First-principles data

- indium gallium sulfide InGaS3 in Cmc21, No. 36: r2SCAN unit-cell volume 463.0 Å³, number of formula units Z 4
- Cs3NiO2(O2)2 in P-1: r2SCAN cell volume 459.6 Å³, number of formula units Z 2